Calculated properties

At the r2SCAN with the gap of HSE06, with independent particles level, Sr2Ca2Bi2O (I4/mmm, no. 139) shows a 248 nm k value of the film of 1.95 and a thin-film refractive index (n) at λ = 248 nm of 2.28. At the r2SCAN meta-GGA level, Cu7Ni4Ti2VO14 (C2/m, no. 12) shows an average volume per atom of 10.9 A^3/atom. According to r2SCAN+rVV10, K2Ag3Br8 (C2/m, no. 12) has a magnetic moment of 0.00 μB/atom. At the DFT (PBEsol) level, kesterite Cu2ZnSnSe4 (I-4) (-3% uniaxial strain along [100], other dimensions held) shows a strain energy of 5.974 meV per atom and an applied uniaxial stress (σ > 0 for tension) of -2.710 GPa.